compound & space group & method & result \\
\hline
huntite-type YGa3(BO3)4 & R32 & HSE06 hybrid DFT & volume of the conventional unit cell (hexagonal axes) 575.4 Å³; number of atoms in the cell 60 \\
KBiSSe & R3m & optB86b-vdW & volume of the conventional unit cell (hexagonal axes) 342.8 Å³; number of formula units Z 3; volume per atom 28.57 Å³ \\
Ti2N2O & I4/mmm & DFT-LDA & volume of the conventional unit cell 137.1 Å³; number of atoms in the cell 10 \\
Sr2TiSnO6 & P4/mmm & DFT-LDA & volume of the conventional unit cell (Z = 1) 123.1 Å³ \\
Rb$_3$O$_4$F & I4/mmm, No. 139 & MS-B86bl & volume of the conventional unit cell 370.1 Å³; number of formula units Z 2 \\
Sn2GePb & Pmm2 & SCAN & volume of the conventional unit cell 133.6 Å³; number of formula units Z 1; volume per atom 33.41 Å³ \\
SrZn$_4$S$_5$ & C2/m, No. 12 & DFT (PBEsol) & volume of the conventional unit cell 362.1 Å³; number of formula units Z 2; volume per atom 18.10 Å³ \\
CaHfN$_2$ & R$\bar{3}$m, No. 166 & r²SCAN+rVV10 & volume of the conventional unit cell (hexagonal axes, Z = 3) 154.8 Å³ \\
La$_4$BiTe$_3$ & Cmmm, No. 65 & HSE12s & volume of the conventional unit cell (16 atoms) 551.5 Å³ \\
Li$_3$CmTe$_3$ & R$\bar{3}$, No. 148 & r²SCAN+rVV10 & volume of the conventional unit cell (hexagonal axes, 42 atoms) 1178 Å³ \\
Pb$_2$HgSnS$_4$ & R$\bar{3}$m, No. 166 & PET-OMAD-S (machine-learned potential) & volume of the conventional unit cell (hexagonal axes) 567.9 Å³; number of atoms in the cell 24; volume per atom 23.66 Å³ \\
BeSiO$_3$ & Aem2, No. 39 & r2SCAN meta-GGA & volume of the conventional unit cell (Z = 4) 209.8 Å³ \\
LiNiF$_4$ & P2$_1$/c, No. 14 & r²SCAN+U & volume of the conventional unit cell (Z = 2) 121.4 Å³ \\
CsBeF$_3$ & Cmc2$_1$, No. 36 & r2SCAN meta-GGA & volume of the conventional unit cell 366.2 Å³; number of formula units Z 4; volume per atom 18.31 Å³ \\
B1 ZnTe & - & r2SCAN meta-GGA & volume of the conventional unit cell (8 atoms) 186.9 Å³; volume per atom 23.36 Å³ \\
Hf$_4$CoNiAs$_2$ & Pm, No. 6 & r2SCAN meta-GGA & volume of the conventional unit cell (8 atoms) 136.6 Å³ \\